{"compound": "chalcopyrite CdSnP2", "space_group": "I-42d", "method": "r2SCAN+rVV10", "mean net atomic charge of Cd from Bader analysis [e]": 0.64, "mean net atomic charge of Sn from Bader analysis [e]": 1.06, "mean net atomic charge of P from Bader analysis [e]": -0.85}
{"compound": "Ba5Pd2Ag", "space_group": "I4/mcm", "method": "r2SCAN", "mean net atomic charge of Ba from Bader analysis [e]": 0.94, "mean net atomic charge of Pd from Bader analysis [e]": -1.51, "mean net atomic charge of Ag from Bader analysis [e]": -1.66}
{"compound": "YTmRb2Te4", "space_group": "P2/m", "method": "r2SCAN+rVV10", "mean net atomic charge of Rb from Bader analysis [e]": 0.77, "mean net atomic charge of Tm from Bader analysis [e]": 1.82, "mean net atomic charge of Y from Bader analysis [e]": 1.89, "mean net atomic charge of Te from Bader analysis [e]": -1.31}
{"compound": "Al4Pd2Zr3", "space_group": "C2/m", "method": "r2SCAN", "mean net atomic charge of Zr from Bader analysis [e]": 1.29, "mean net atomic charge of Pd from Bader analysis [e]": -2.48, "mean net atomic charge of Al from Bader analysis [e]": 0.27}
{"compound": "Ir2Rh6Nb", "space_group": "C2/m", "method": "r2SCAN", "mean net atomic charge of Nb from Bader analysis [e]": 1.54, "mean net atomic charge of Rh from Bader analysis [e]": -0.12, "mean net atomic charge of Ir from Bader analysis [e]": -0.42}
{"compound": "Zr2Zn3In", "space_group": "Fmmm", "method": "r2SCAN", "mean net atomic charge of Zr from Bader analysis [e]": 1.28, "mean net atomic charge of Zn from Bader analysis [e]": -0.58, "mean net atomic charge of In from Bader analysis [e]": -0.81}
{"compound": "ZrPt5Au2", "space_group": "Fmmm", "method": "r2SCAN", "mean net atomic charge of Zr from Bader analysis [e]": 1.96, "mean net atomic charge of Pt from Bader analysis [e]": -0.35, "mean net atomic charge of Au from Bader analysis [e]": -0.10}
{"compound": "NaMgZnF6", "space_group": "P42nm", "method": "r2SCAN", "mean net atomic charge of Na from Bader analysis [e]": 0.90, "mean net atomic charge of Mg from Bader analysis [e]": 1.80, "mean net atomic charge of Zn from Bader analysis [e]": 1.72, "mean net atomic charge of F from Bader analysis [e]": -0.74}
{"compound": "KAlF4", "space_group": "P21/m", "method": "r2SCAN", "mean net atomic charge of K from Bader analysis [e]": 0.91, "mean net atomic charge of Al from Bader analysis [e]": 2.65, "mean net atomic charge of F from Bader analysis [e]": -0.89}
{"compound": "PdSmSb2", "space_group": "P4/nmm", "method": "r2SCAN", "mean net atomic charge of Sm from Bader analysis [e]": 1.57, "mean net atomic charge of Pd from Bader analysis [e]": -0.61, "mean net atomic charge of Sb from Bader analysis [e]": -0.48}
{"compound": "Al4Ag2Ba", "space_group": "Cmmm", "method": "r2SCAN", "mean net atomic charge of Ba from Bader analysis [e]": 1.23, "mean net atomic charge of Ag from Bader analysis [e]": -1.29, "mean net atomic charge of Al from Bader analysis [e]": 0.34}
{"compound": "LaSr2Se3", "space_group": "C2/m", "method": "r2SCAN+rVV10", "mean net atomic charge of Sr from Bader analysis [e]": 1.44, "mean net atomic charge of La from Bader analysis [e]": 1.67, "mean net atomic charge of Se from Bader analysis [e]": -1.52}
{"compound": "InTiSc2N", "space_group": "P4/mmm", "method": "r2SCAN", "mean net atomic charge of Sc from Bader analysis [e]": 1.48, "mean net atomic charge of Ti from Bader analysis [e]": 1.11, "mean net atomic charge of In from Bader analysis [e]": -2.01, "mean net atomic charge of N from Bader analysis [e]": -2.06}
{"compound": "BiCa2As", "space_group": "P4/mmm", "method": "r2SCAN+rVV10", "mean net atomic charge of Ca from Bader analysis [e]": 1.38, "mean net atomic charge of Bi from Bader analysis [e]": -1.11, "mean net atomic charge of As from Bader analysis [e]": -1.65}
{"compound": "RhWP2", "space_group": "P63/mmc", "method": "r2SCAN", "mean net atomic charge of W from Bader analysis [e]": 1.05, "mean net atomic charge of Rh from Bader analysis [e]": 0.00, "mean net atomic charge of P from Bader analysis [e]": -0.52}
{"compound": "Pt2FeMn", "space_group": "P4/mmm", "method": "r2SCAN", "mean net atomic charge of Mn from Bader analysis [e]": 0.93, "mean net atomic charge of Fe from Bader analysis [e]": 0.80, "mean net atomic charge of Pt from Bader analysis [e]": -0.87}
{"compound": "C11H15Cl6NO3", "space_group": "P21", "method": "r2SCAN+rVV10", "mean net atomic charge of C from Bader analysis [e]": 0.40, "mean net atomic charge of H from Bader analysis [e]": 0.12, "mean net atomic charge of O from Bader analysis [e]": -1.25, "mean net atomic charge of N from Bader analysis [e]": -1.29, "mean net atomic charge of Cl from Bader analysis [e]": -0.19}
{"compound": "Pb3BaBr4F4", "space_group": "P4mm", "method": "r2SCAN", "mean net atomic charge of Ba from Bader analysis [e]": 1.63, "mean net atomic charge of Pb from Bader analysis [e]": 1.46, "mean net atomic charge of Br from Bader analysis [e]": -0.69, "mean net atomic charge of F from Bader analysis [e]": -0.82}
{"compound": "AlCo2Y2", "space_group": "Cmmm", "method": "r2SCAN", "mean net atomic charge of Y from Bader analysis [e]": 1.55, "mean net atomic charge of Co from Bader analysis [e]": -1.13, "mean net atomic charge of Al from Bader analysis [e]": -0.83}
{"compound": "CuCoCaGe2", "space_group": "I-4m2", "method": "r2SCAN", "mean net atomic charge of Ca from Bader analysis [e]": 1.40, "mean net atomic charge of Co from Bader analysis [e]": -0.08, "mean net atomic charge of Cu from Bader analysis [e]": -0.18, "mean net atomic charge of Ge from Bader analysis [e]": -0.57}
{"compound": "Rh2Hf8O", "space_group": "C2/m", "method": "r2SCAN", "mean net atomic charge of Hf from Bader analysis [e]": 0.71, "mean net atomic charge of Rh from Bader analysis [e]": -2.09, "mean net atomic charge of O from Bader analysis [e]": -1.53}
{"compound": "Zr2Sc3CaN6", "space_group": "C2/m", "method": "r2SCAN", "mean net atomic charge of Ca from Bader analysis [e]": 1.38, "mean net atomic charge of Sc from Bader analysis [e]": 1.85, "mean net atomic charge of Zr from Bader analysis [e]": 2.20, "mean net atomic charge of N from Bader analysis [e]": -1.89}
{"compound": "MnNbSi", "space_group": "Pnma", "method": "r2SCAN", "mean net atomic charge of Nb from Bader analysis [e]": 1.02, "mean net atomic charge of Mn from Bader analysis [e]": 0.09, "mean net atomic charge of Si from Bader analysis [e]": -1.10}
{"compound": "Pt4HfCa2Ge3", "space_group": "P-4m2", "method": "r2SCAN", "mean net atomic charge of Ca from Bader analysis [e]": 1.44, "mean net atomic charge of Hf from Bader analysis [e]": 1.69, "mean net atomic charge of Pt from Bader analysis [e]": -1.20, "mean net atomic charge of Ge from Bader analysis [e]": 0.08}